First-principles data

[DFT (r2SCAN)] Zr2Au3Al4 (Cmce): interband ε2 (0.5 eV) = 58, interband ε2 (0.75 eV) = 43, interband ε2 (1 eV) = 35, interband ε2 (1.25 eV) = 27, interband ε2 (1.5 eV) = 27, interband ε2 (2 eV) = 17
[DFT (r2SCAN)] hexagonal Rh6Ge2Si (P-62m): interband ε2 (0.5 eV) = 78, interband ε2 (0.75 eV) = 61, interband ε2 (1 eV) = 48, interband ε2 (1.25 eV) = 45, interband ε2 (1.5 eV) = 36, interband ε2 (2 eV) = 21